Within r2SCAN+rVV10, Na (110)/TiTc (110), lattice match 3 is found to have a work of separation of 1.32 J/m^2, a shortest interatomic distance across the interface of 2.94 Å and a contact potential difference Φ(Na) − Φ(TiTc) of -1.85 eV.

P42/mnm CoGa3(001) on F-43m AlSb(100) was studied in r2SCAN+rVV10 (remark: this method failed a lab check: work of separation), where its work of separation equals 2.52 J/m^2.

Fm-3m SrO(100) on P-3m1 MgBe2N2(0001) was studied in r2SCAN+rVV10, where its work of separation equals 0.780 J/m^2, its shortest interatomic distance across the interface equals 1.69 Å and its interfacial dipole energy equals -2.52 eV.

Within r2SCAN+rVV10, ZrSi (111)/MoSi2 (101) is found to have a work of separation of 2.78 J/m^2, a shortest interatomic distance across the interface of 2.26 Å and a contact potential difference Φ(ZrSi) − Φ(MoSi2) of -0.95 eV.

NaCl (110)/hexagonal MoTe2 (0001) was studied in r2SCAN+rVV10, where its work of separation equals 0.244 J/m^2, its shortest interatomic distance across the interface equals 3.39 Å and its interfacial dipole energy equals 0.196 eV.

Within r2SCAN+rVV10, Cu (110)/NbO2 (100) (remark: this method failed a lab check: work of separation) is found to have a work of separation of 1.12 J/m^2.

Pbca PdS2(001) on P4/nmm WO3(001) was studied in r2SCAN+rVV10, where its work of separation equals 0.31 J/m^2, its shortest interatomic distance across the interface equals 2.72 Å and its interfacial dipole energy equals -1.34 eV.

Within r2SCAN+rVV10, BaHBr (001)/PbSe (100) is found to have a work of separation of 0.403 J/m^2, a shortest interatomic distance across the interface of 3.14 Å and an interfacial dipole energy of 0.192 eV.